{"formula": "rhombohedral AuBiTe2", "sg": "R-3m, No. 166", "xc": "rev-vdW-DF2", "lowest Γ-point phonon frequency excluding acoustic modes (imaginary reported as negative) [1/cm]": 58.53}
{"formula": "orthorhombic RbGd2CuSe4", "sg": "Cmcm, No. 63", "xc": "r²SCAN+rVV10", "Rb-projected mean phonon frequency [1/cm]": 87, "Gd-projected mean phonon frequency [1/cm]": 103, "Cu-projected mean phonon frequency [1/cm]": 117, "Se-projected mean phonon frequency [1/cm]": 140}
{"formula": "rhombohedral NaSmS2", "sg": "R-3m, No. 166", "case": "temperature: 300, mass of: S, mass: 79.0", "xc": "Boltzmann equation in r²SCAN, with S's mass set to 79", "relative coherence contribution to the lattice thermal conductivity at 300 K (BTE, r2SCAN, one element's mass changed) [%]": 2.00, "Γ_4ph/Γ_total of heat-carrying phonons at 300 K (r2SCAN, BTE, mass of one element changed) [%]": 12.0, "phonon MFP at 50% κ_L accumulation at 300 K from the r2SCAN BTE with the atomic mass of one element modified [nm]": 20.1, "BTE-calculated LTC along the a axis at 300 K using r2SCAN with one element assigned a different mass [W/m·K]": 5.55, "b-axis lattice thermal conductivity at 300 K (BTE, r2SCAN) with the atomic mass of one element changed [W/m·K]": 5.55, "r²SCAN Boltzmann transport lattice thermal conductivity κ_lat along c at 300 K with an artificial mass for one element [W/m·K]": 1.60}
{"formula": "Tb2SiI2", "sg": "P-3m1", "xc": "hybrid DFT (HSE06)", "remark": "4f levels left out", "calculated minimum direct band gap [eV]": 0.74}
{"formula": "rhombohedral Ba3UZrS6", "sg": "R-3c, No. 167", "xc": "r²SCAN+rVV10", "distance to the convex hull [meV per atom]": 0.0, "cohesion energy [eV/atom]": 5.63, "theoretical density [g/cm^3]": 5.28, "spin-orbit-corrected formation energy per atom [eV/atom]": -2.246}
{"formula": "rhombohedral NaZr2AsTe2", "sg": "R-3m, No. 166", "xc": "r²SCAN+rVV10", "CIE L*": 64, "redness (a*)": 1, "CIE b*": 0.00, "metric chroma C*_ab": 1}
{"formula": "orthorhombic YZr5Ru6", "sg": "Cmmm, No. 65", "xc": "DFT (r2SCAN)", "bulk modulus [GPa]": 178}
{"formula": "orthorhombic ScTi5Ir6", "sg": "Immm, No. 71", "xc": "DFT (r2SCAN)", "electronic density of states N(E_F) with SO coupling [per eV per atom]": 0.83, "spin-orbit-corrected cohesive energy E_coh [eV/atom]": 6.41}
{"formula": "SrGeSe3", "sg": "C2/m", "xc": "r²SCAN and r²SCAN+rVV10", "ion-clamped dielectric constant": 6.37, "ε_ionic": 5.80, "index of refraction": 2.52, "linear birefringence": 0.303, "reflectance R (hν < E_g)": 0.187, "electronic dipole polarizability [Å³ per formula unit]": 21.1}
{"formula": "orthorhombic BaCuO2 (barium cuprate)", "sg": "Cmcm, No. 63", "xc": "r²SCAN+U", "MFP above which phonons contribute half of κ_L at 300 K from the Boltzmann transport equation with r²SCAN+U [nm]": 37.9, "four-phonon scattering fraction for heat-carrying modes at 300 K from the Boltzmann transport equation with r2SCAN+U [%]": 4.9}
{"formula": "orthorhombic ordered W0.5Mo0.5Te2", "sg": "Cmm2, No. 35", "xc": "r²SCAN+rVV10", "density of states effective mass of holes [mₑ]": 2.2, "effective density of states in the valence band at 300 K [cm⁻³]": 8.1e+19, "energy separation between the two highest valence bands [eV]": 0.26}
{"formula": "hexagonal SrAg2Al", "sg": "P63/mmc, No. 194", "xc": "DFT (r2SCAN)", "free-carrier plasma frequency [eV]": 6.01, "v_F,rms [×10⁵ m/s]": 8.80, "product of electrical resistivity ρ and carrier mean free path λ [×10⁻¹⁶ Ω m²]": 12.8, "lowest Drude plasma frequency [eV]": 3.12, "ħω_p (max) [eV]": 7.02, "product of bulk resistivity and mean free path (ρ_0λ) along the optimal axis [×10⁻¹⁶ Ω m²]": 9.76}
{"formula": "rhombohedral BaSr4Al9", "sg": "R-3m, No. 166", "xc": "DFT (r2SCAN)", "reflectance dip wavelength [nm]": 690, "reflectance at the dip [%]": 53}
{"formula": "Heusler Ru2MnGa", "sg": "Fm-3m", "xc": "SCAN", "cell parameter a [Å]": 5.928, "measured": "a = 5.992 Å (L21, 298 K)"}
{"formula": "monoclinic ZnIn2Se2S2", "sg": "C2, No. 5", "xc": "r²SCAN+rVV10", "density of states effective mass for electrons [mₑ]": 0.18, "conduction band effective density of states N_c at 300 K [cm⁻³]": 1.9e+18, "splitting between the lowest and second-lowest conduction bands [eV]": 1.39, "hole effective mass m_h* [mₑ]": 0.54, "density of states effective mass of holes [mₑ]": 0.97, "effective density of states in the valence band at 300 K [cm⁻³]": 2.4e+19}
{"formula": "monoclinic Ga2SeS4", "sg": "C2/m, No. 12", "xc": "DFT (LDA)", "V/N [Å^3/atom]": 21}
{"formula": "Sc5SnS4", "sg": "I4/m", "xc": "DFT (r2SCAN)", "Sc-3d N(E_F) per eV per Sc atom": 0.73, "Sn-5s N(E_F) per eV per Sn atom": 0.006, "Sn-5p N(E_F) per eV per Sn atom": 0.18, "S-3p N(E_F) per eV per S atom": 0.056}
{"formula": "rhombohedral ordered Mg0.5Zn0.5Te0.5Se0.5", "sg": "R3m, No. 160", "xc": "r²SCAN+rVV10 and r²SCAN", "C11 [GPa]": 86.3, "C12 [GPa]": 38.3, "C13 [GPa]": 30.8, "C33 [GPa]": 85.0, "C44 [GPa]": 15.8, "C14 [GPa]": -7.0}
{"formula": "rhombohedral Ti2GaN", "sg": "R-3m, No. 166", "case": "at p = 5 GPa", "xc": "r²SCAN+rVV10", "mean density of states in a window of roughly ±0.2 eV centred on E_F [states/eV per atom]": 0.379, "average v_F [10⁵ m/s]": 3.730}
{"formula": "tetragonal MoRhCo6", "sg": "P4/mmm, No. 123", "xc": "DFT (LDA)", "magnetic moment per atom [Bohr magnetons per atom]": 0.5}
{"formula": "YH2Br", "sg": "P-3m1", "xc": "r²SCAN+rVV10", "max. phonon frequency [1/cm]": 1325, "highest LO phonon frequency at Γ [1/cm]": 1325, "average phonon frequency [1/cm]": 573, "Debye temperature θ_D from the average phonon frequency [K]": 1100, "maximum phonon gap width Δω_max [1/cm]": 205, "zero-point vibrational energy (ZPVE) [meV per atom]": 106.6}
{"formula": "fresnoite (Ba2TiSi2O8)", "case": "missing barium atom, growth conditions giving the lowest defect formation energy", "xc": "r²SCAN with HSE06 band edges", "remark": "further charges may be stable", "defect formation energy at mid-gap [eV]": 1.78}
{"formula": "trigonal ordered AlTlS0.5Se1.5", "sg": "P3m1, No. 156", "xc": "hybrid DFT (HSE06)", "calculated smallest valence-to-conduction band gap at the same k-point [eV]": 1.882}
{"formula": "tetragonal ordered Hf0.5Ti0.5In0.5Ga0.5", "sg": "P4mm, No. 99", "xc": "hybrid DFT (HSE06)", "calculated band gap E_g [eV]": 0.0}
{"formula": "orthorhombic Mo2NiPt", "sg": "Pmm2, No. 25", "case": "at p = 2 GPa", "xc": "DFT (r2SCAN)", "cell parameter a [Å]": 2.681, "lattice constant b [Å]": 4.345, "length of lattice vector c [Å]": 4.818, "theoretical density [g/cm^3]": 13.18, "average nearest-neighbour interatomic distance [Å]": 2.669}
{"formula": "orthorhombic ZrTaIr2", "sg": "Amm2, No. 38", "xc": "DFT (r2SCAN)", "C11 [GPa]": 404, "C12 [GPa]": 192, "C13 [GPa]": 203, "C22 [GPa]": 324, "C23 [GPa]": 121, "C33 [GPa]": 397}
{"formula": "tetragonal BaTa10S4", "sg": "P4/mmm, No. 123", "xc": "DFT (r2SCAN)", "E_surf for the lowest-energy termination of the most easily formed face [J/m2]": 0.36, "Φ (lowest-energy face, lowest-energy termination) [eV]": 3.97}
{"formula": "Cr2Ir3B5", "sg": "Imm2", "xc": "DFT (r2SCAN)", "ρλ along the worst axis [×10⁻¹⁶ Ω m²]": 39.5}
{"formula": "amorphous Ge34Te50S16", "xc": "DFT (r2SCAN)", "remark": "a learned potential made the glass", "ε(0)": 21.966}
{"formula": "cubic HfCoRuAl", "sg": "F-43m, No. 216", "xc": "hybrid DFT (HSE06)", "calculated band gap E_g [eV]": 0.6}
{"formula": "tetragonal LaPt2B2C (lanthanum platinum borocarbide)", "sg": "I4/mmm, No. 139", "xc": "DFT (r2SCAN)", "reflectance dip wavelength [nm]": 470, "reflectance at the dip [%]": 37}
{"formula": "monoclinic Ba2P6O17(001) surface", "sg": "P21, No. 4", "case": "terminated by half a plane of O, with O, half a plane of P, O, O, half a plane of O and O beneath", "xc": "DFT (r2SCAN)", "surface relaxation Δz of the outer O atoms (relative to the slab center, outward positive) [Å]": 0.07}